Computed values

Calculations on fluorine on the oxygen site (F(O)) in Nd(IO3)3 in P2_1/c, monoclinic (4e (0.13, 0.6, 0.49), μi from equilibrium with the host's decomposition phases) with r2SCAN with HSE06 band edges (remark: further charges may be stable) yield a formation energy at the VBM for charge state +1 of -0.97 eV, a formation energy at the VBM for charge state 0 of 1.84 eV and a formation energy at the VBM for charge state -1 of 4.48 eV. With r²SCAN, we obtain for IrPtB in P21/m a perceptual lightness L* of 83, a CIE 1976 a* coordinate of 1, a CIELAB b* of 9 and a chroma C* of 9. With r2SCAN+U+SOC, we obtain for holes in AlWO4 in C2/m (remark: The holes are so heavy that they may hop rather than move in bands, which the calculation assumes) a (S²σ/τ)_max at T = 300 K of 13 ×10¹⁰ W/(m K² s), a (S²σ/τ)_max at T = 600 K of 10 ×10¹⁰ W/(m K² s) and a (S²σ/τ)_max at T = 900 K of 7.7 ×10¹⁰ W/(m K² s). Calculations on Mg2Co2P in P4/mbm with r2SCAN+SOC yield a magnetocrystalline anisotropy K of -0.46 MJ/m³ and a MAE of -0.099 meV per magnetic atom. With Boltzmann equation in r2SCAN+D4, we obtain for dehydroxylated pyrophyllite (Al2Si4O11) in P-1 a relative coherence contribution to the lattice thermal conductivity at 300 K (BTE, r2SCAN) of 7.11 %, an average lattice thermal conductivity at 300 K from the Boltzmann transport equation with r2SCAN of 8.02 W m-1 K-1, a mean phonon Γ/ω (r2SCAN+vdW, 300 K) of 2.3 %, a lattice thermal conductivity along the least conductive direction at 300 K (dispersion-corrected r2SCAN) of 1.42 W m-1 K-1 and a ratio of κL in the most conductive direction to that in the least conductive at 300 K (Boltzmann transport, r²SCAN) of 8.91. With r²SCAN, we obtain for Ca2Au2Al in C2/m, monoclinic an electric field gradient Vzz at Al of 1.69 ×10²¹ V/m², an aluminum electric field gradient (EFG) asymmetry parameter of 0.02, an Al quadrupolar coupling magnitude of 5.99 MHz and a highest Al NQR frequency of 1.80 MHz. Calculations on Mg4IrSn in P-1, triclinic with r²SCAN yield an orbital-resolved DOS at EF for Ir 5d (eV⁻¹ per Ir atom) of 0.69, an orbital-resolved DOS at EF for Sn 5s (eV⁻¹ per Sn atom) of 0.033 and an orbital-resolved DOS at EF for Sn 5p (eV⁻¹ per Sn atom) of 0.40. Calculations on V2CrIr9 in P4/mmm, tetragonal with r²SCAN yield a shortest V–Ir distance of 2.67 Å, a shortest Cr–Ir distance of 2.69 Å and a minimum Ir–Ir interatomic distance of 2.69 Å. Calculations on ScHfP2 in I41/amd with r²SCAN yield an Im ε_inter at ħω = 3 eV of 11 and an Im ε_inter at ħω = 5 eV of 9.9. Calculations on Ti2ZrTaW4Si4 in Amm2, orthorhombic with r2SCAN+SOC yield a formation energy of -0.45 eV atom⁻¹. Calculations on TaCoRuIr in Pmmm with r²SCAN yield an electric field gradient Vzz at Ta of -3.30 ×10²¹ V/m², a Ta quadrupolar coupling magnitude of 253 MHz, a highest Ta NQR frequency of 51.8 MHz and an electric field gradient Vzz at Co of -2.31 ×10²¹ V/m². Calculations on a (010) slab of ordered SrTe0.75S0.25 in P2/c, monoclinic (top layer 2 Te, then 2 Sr, from the bulk band edges) with HSE06 yield a surface IP of 5.09 eV. With r²SCAN, we obtain for SnWMo2O8 in P-1, triclinic a magnetization M of 0.00 μB per atom. With r²SCAN, we obtain for Y2CTe in P6_3/mmc, hexagonal a Re(ε) at 633 nm of 12 and an imaginary relative permittivity (2nk) at 633 nm of 8.1. Calculations on Mn2Ni2GeSi in Pmc2_1, orthorhombic with r²SCAN yield a magnetization M of 1.05 μB per atom. With r2SCAN+rVV10, we obtain for CaLaCu in I4mm, tetragonal an Im ε_inter at ħω = 3 eV of 6.6 and an Im ε_inter at ħω = 5 eV of 5.6. With r2SCAN+rVV10 shifted to the HSE06 gap, we obtain for C16H12O2 in P21 a direct optical absorption onset E_onset at 1 μm⁻¹ of 3.40 eV, a calculated E_onset − Eg of 0.04 eV, a direct optical absorption onset E_onset at 10 μm⁻¹ of 4.56 eV, a direct absorption coefficient at 589 nm of 0.00 per μm and a theoretical maximum power conversion efficiency of a 0.5 μm thick solar cell from direct absorption of 0.9 %. With r²SCAN, we obtain for a neutral Al vacancy in Hf3Al3C5 in P63/mmc (site 4f at 1/3 2/3 0.18, Al-rich) a ΔEf without atomic relaxation of 5.07 eV. With r2SCAN+U, we obtain for AgNi(SO4)F in P-1, triclinic an elastic tensor component C44 of 29.6 GPa, an elastic tensor component C55 of 25.7 GPa, an elastic tensor component C66 of 41.4 GPa, an elastic tensor component C14 of -13.9 GPa, an elastic tensor component C15 of 16.7 GPa and an elastic tensor component C16 of -21.9 GPa. Calculations on C12H14Br2N2PdS in P-1, triclinic with r2SCAN+rVV10 yield an average QTAIM atomic volume of N of 11.0 Å^3, an average QTAIM atomic volume of H of 6.2 Å^3, an average QTAIM atomic volume of Pd of 19.7 Å^3, an average QTAIM atomic volume of C of 10.0 Å^3, an average QTAIM atomic volume of S of 19.0 Å^3 and an average QTAIM atomic volume of Br of 38.3 Å^3. Calculations on AgSeF5 in Cc, monoclinic with HSE06 yield a calculated direct gap Eg^dir of 5.51 eV, a calculated band gap with SOC of 5.42 eV and a calculated spin-orbit-corrected direct band-gap energy of 5.42 eV. Calculations on Ca3Al2As4 in Pnnm, orthorhombic (temperature: 300 K) with r²SCAN yield a frequency at which the normalised accumulated lattice thermal conductivity for 100 nm crystallites reaches 50% of 82 cm-1 and a frequency at which the normalised accumulated lattice thermal conductivity for 100 nm crystallites reaches 90% of 179 cm-1. Calculations on a (001) slab of Co4Ni in Immm, orthorhombic (slab thickness = 12.2 Å) with HSE06 yield an E_vac − EF of 4.13 eV. With r²SCAN, we obtain for Cr3Ni in Pm-3n an average Bader charge of Cr of 0.35 e and an average Bader charge of Ni of -1.04 e.